First-principles data

Al3Cr (#139)
functional: HISS
cell volume (Z = 2): 123.1 Å³

Ar (Pm-3n)
functional: rVV10
remark: doubtful: two programs disagree under rVV10
cell volume: 294.4 Å³
number of atoms in the cell: 8
volume per atom: 36.80 Å³

Hg3Cd4Se4S3 (I-4m2)
functional: r²SCAN+rVV10
cell volume: 760.2 Å³
number of atoms in the cell: 28

RbCsTe (#216)
functional: PET-OMAD-S (machine-learned potential)
cell volume (12 atoms): 641.1 Å³

NbC (#187)
functional: HSE06
cell volume: 22.80 Å³
number of formula units Z: 1

Ba4SiGeS4Se4 (#6)
functional: PBEsol
cell volume: 391.0 Å³
number of formula units Z: 1

ZrLi2F6 (#162)
functional: r²SCAN+rVV10
cell volume (9 atoms): 96.93 Å³
volume per atom: 10.77 Å³

YMg2AsO6 (#146)
functional: HSE06
cell volume (hexagonal axes): 324.7 Å³
number of atoms in the cell: 30
volume per atom: 10.82 Å³

GaBa2O4 (#139)
functional: r²SCAN+SOC
cell volume: 213.7 Å³
number of formula units Z: 2
volume per atom: 15.27 Å³

SrMnAl6 (P4/mmm)
functional: PBEsol
cell volume: 155.8 Å³
number of atoms in the cell: 8
volume per atom: 19.48 Å³

Zn2MgS3 (#20)
functional: PBEsol
cell volume (Z = 4): 487.1 Å³

InMgN (#119)
functional: r2SCAN
cell volume: 412.8 Å³
number of formula units Z: 8
volume per atom: 17.20 Å³

TaSc2AsO8 (#65)
functional: SevenNet-l3i5 (machine-learned potential)
cell volume (24 atoms): 276.7 Å³

FeCaCl5 (#15)
functional: PBEsol
remark: not the ground state
cell volume (Z = 4): 700.1 Å³

Hg2CdZnS3Se (#6)
functional: mBEEF
cell volume: 201.9 Å³
number of formula units Z: 1

NbTiTe4 (#11)
functional: r²SCAN+D4
cell volume: 328.1 Å³
number of atoms in the cell: 12

GdThN2 (R-3m)
functional: r2SCAN
cell volume (hexagonal axes, 12 atoms): 196.9 Å³
volume per atom: 16.41 Å³

CuScSn2Se5 (Cmc21)
functional: r²SCAN+rVV10
cell volume: 878.8 Å³
number of atoms in the cell: 36
volume per atom: 24.41 Å³

Sn4SSe3 (#8)
functional: rVV10
remark: doubtful: the k-mesh, or the interpolation on it, may be too coarse
cell volume (32 atoms): 891.0 Å³

IrPrGe (#62)
functional: r2SCAN
cell volume: 235.7 Å³
number of atoms in the cell: 12

BiI2Br (Pnma)
functional: r²SCAN+D4
cell volume: 663.7 Å³
number of formula units Z: 4

ScC2 (#191)
functional: r2SCAN
cell volume: 25.27 Å³
number of atoms in the cell: 3

Sn2BeMgP2As2 (#1)
functional: r2SCAN
cell volume (8 atoms): 188.2 Å³

In2Be15Ge15N32 (#1)
functional: r²SCANh
cell volume (Z = 1): 607.4 Å³